Simulation summary

formula, space group, theory, result
SrCd4La, F-43m, PET-MAD-S 1.6 (machine-learned potential), volume of the conventional unit cell 631.2 Å³; number of atoms in the cell 24; volume per atom 26.30 Å³
Ba6Y2Al4O15, "P2/c, monoclinic", DFT (r2SCAN), unit cell volume 850.0 Å³; number of formula units Z 2
alpha-As2Te3, -, r²SCAN+rVV10, conventional cell volume 586.0 Å³; number of atoms in the cell 20
YZr3Cu2, "P4mm, tetragonal", PET-OMat-S (machine-learned potential), unit-cell volume (Z = 1) 123.1 Å³
Cs2TlFeF6, "Fm-3m, cubic", DFT (PBE), cell volume V (40 atoms) 828.8 Å³; volume per atom 20.72 Å³
Na2Hf2O5, "P4/mmm, tetragonal", DFT (PBE), cell volume (9 atoms) 129.3 Å³; volume per atom 14.37 Å³
CoPtSn8, "C222, orthorhombic", DFT (PBEsol), unit cell volume (Z = 2) 447.6 Å³
Na2ZnSiTe4, "I-42m, tetragonal", r²SCAN+rVV10, unit cell volume 525.3 Å³; number of atoms in the cell 16
LaNi2Ge2, "I4/mmm, tetragonal", DFT (PBEsol), cell volume V 168.8 Å³; number of formula units Z 2; volume per atom 16.88 Å³
HfNbN2, P-6m2, DFT (PBEsol), cell volume V (4 atoms) 43.40 Å³
AlTi6O3, R-3m, DFT (r2SCAN), "unit cell volume (hexagonal axes, Z = 3) 375.0 Å³"
Li4YbMg4, I4/mmm, DFT (r2SCAN), volume of the unit cell 413.8 Å³; number of atoms in the cell 18
Nb, Im-3m, vdW-DF-cx, unit cell volume 35.07 Å³; number of atoms in the cell 2; volume per atom 17.54 Å³
GaGe, F-43m, rSCAN, unit-cell volume 187.8 Å³; number of formula units Z 4
ZrP2O6F2, "P-3m1, trigonal", r²SCAN+D3(BJ), unit cell volume 147.2 Å³; number of formula units Z 1
NaAl(SeO4)2, "C2/m, monoclinic", DFT (r2SCAN), volume of the conventional unit cell 302.9 Å³; number of atoms in the cell 24